## BaPd2Si (space group P63/mmc)
PET-OMAD-S (machine-learned potential) results
unit cell volume: 177.0 Å³
number of atoms in the cell: 8

## Hf4Nb4ZnIn (space group Cmmm)
r2SCAN+rVV10 results
unit cell volume (20 atoms): 387.4 Å³

## trigonal TiNb2Pb3O9 (space group P-3m1)
DFT (r2SCAN) results
unit cell volume (Z = 1): 194.8 Å³
volume per atom: 12.99 Å³

## tetragonal ordered ZnS0.75Se0.25 (space group P-4m2)
DFT-PBEsol results
unit cell volume: 159.7 Å³
number of atoms in the cell: 8

## wurtzite ZnS (space group P63mc)
PET-OMat-S+D3(BJ) (machine-learned potential) results
unit cell volume: 77.91 Å³
number of atoms in the cell: 4

## tetragonal ZrZnCu2Se4 (space group I-42m)
DFT-PBEsol results
unit cell volume: 359.6 Å³
number of atoms in the cell: 16
volume per atom: 22.48 Å³

## cubic PtCo (space group Pm-3m)
WC results
unit cell volume (Z = 1): 26.32 Å³
volume per atom: 13.16 Å³

## Ni6Pd2Sn3Sb (space group Pmm2)
DFT-PBEsol results
unit cell volume: 190.0 Å³
number of formula units Z: 1

## tetragonal SrBaTe2 (space group P4/mmm)
PET-OMAD-S (machine-learned potential) results
unit cell volume: 156.9 Å³
number of formula units Z: 1

## monoclinic WRbCsS4 (space group P2_1/m)
r2SCAN+rVV10 results
unit cell volume (Z = 2): 440.4 Å³

## chalcopyrite AgAlS2 (space group I-42d)
PET-OMAD-S (machine-learned potential) results
unit cell volume: 331.0 Å³
number of formula units Z: 4

## cubic SnMg3O (space group Pm-3m)
MACE-MPA-0 (machine-learned potential) results
unit cell volume: 81.71 Å³
number of formula units Z: 1

## Zn2Hg3Te5 (space group I-4m2)
Stillinger-Weber (force field) results
unit cell volume: 629.0 Å³
number of formula units Z: 2

## trigonal PdBaAsO6 (space group P312)
DFT (r2SCAN) results
unit cell volume: 129.3 Å³
number of atoms in the cell: 9

## triclinic V3Ta3Ti2O16 (space group P1)
DFT (r2SCAN) results
unit cell volume (Z = 1): 262.1 Å³

## orthorhombic Al3W6NbTa2 (space group Immm)
PET-OMAD-S (machine-learned potential) results
remark: doubtful: it relaxed to a cell whose proportions differ from the given one's by over 8%
unit cell volume (Z = 2): 381.1 Å³

## triclinic AlCdCl4 (space group P-1)
rev-vdW-DF2 results
unit cell volume (Z = 2): 322.0 Å³

## orthorhombic RbSe (space group Immm)
PET-MAD-S 1.6 (machine-learned potential) results
unit cell volume: 339.3 Å³
number of atoms in the cell: 8

## orthorhombic ZnPtRhCa2 (space group Imm2)
DFT (r2SCAN) results
unit cell volume: 204.6 Å³
number of atoms in the cell: 10

## rhombohedral In2ZnCoLi4 (space group R3m)
DFT-PBEsol results
unit cell volume (hexagonal axes, 24 atoms): 364.7 Å³

## SrNiSi2 (space group Cmcm)
DFT (r2SCAN) results
unit cell volume (16 atoms): 292.0 Å³
volume per atom: 18.25 Å³

## Sr3ZrOsO7 (space group I4mm)
DFT-PBEsol results
unit cell volume: 331.3 Å³
number of atoms in the cell: 24

## tetragonal CuRh3Sc4 (space group P4/mmm)
SevenNet-l3i5 (machine-learned potential) results
unit cell volume: 136.0 Å³
number of formula units Z: 1

## hexagonal zinc indium sulfide (space group P-3m1)
r2SCAN+rVV10 results
unit cell volume (Z = 2): 323.5 Å³

## trigonal Sn4Sr3As5 (space group P-3m1)
r2SCAN+rVV10 results
unit cell volume: 335.3 Å³
number of formula units Z: 1

## tetragonal aluminum niobate (AlNbO4) (space group I-4m2)
DFT-PBEsol results
unit cell volume: 137.1 Å³
number of formula units Z: 2

## perovskite CrCaO3
DFT (r2SCAN) results
remark: not the ground state
unit cell volume (Z = 4): 209.1 Å³
volume per atom: 10.45 Å³

## 2H-WSSe (space group P6_3mc)
r2SCAN+rVV10 results
unit cell volume (6 atoms): 115.1 Å³

## trigonal HfZrS3Te (space group P3m1)
rVV10 results
unit cell volume: 151.2 Å³
number of formula units Z: 1

## monoclinic Cd3MgS2Se2 (space group Cm)
DFT (LDA) results
unit cell volume: 404.6 Å³
number of formula units Z: 2

## tetragonal Ni4LuP2 (space group P4_2/mnm)
MACE-MPA-0 (machine-learned potential) results
unit cell volume (14 atoms): 177.3 Å³

## orthorhombic Zn2MgTe3 (space group Imm2)
MACE-MPA-0 (machine-learned potential) results
unit cell volume (Z = 2): 376.7 Å³
volume per atom: 31.39 Å³